DFT results

Ba3ZrIr2O9 (P63/mmc) | r²SCAN | vibrational free energy (50 K) 57 meV/atom | vibrational free energy (100 K) 55 meV/atom | vibrational free energy (200 K) 42 meV/atom | vibrational free energy (298 K) 22 meV/atom | vibrational free energy (600 K) -78 meV/atom | vibrational free energy (1000 K) -267 meV/atom
La2ZnSnSe5 (Cmc21) | r2SCAN+rVV10 | hole mass (along c) 0.61 m_e | hole mass (along a) 0.71 m_e | hole mass (along b) 0.74 m_e